Calculated properties

Calculations on B20 PtAl [P213] with r²SCAN yield a shear elastic modulus of 83.6 GPa, a modulus of elasticity in tension of 221 GPa, a negative ratio of transverse to axial strain of 0.32, a mass density of 12.7 g cm⁻³, a bulk modulus of 204 GPa and a universal anisotropy factor A_U of 0.01. In experiments on PtAl (P213), the density is 12.8 g/cm³ (X-ray).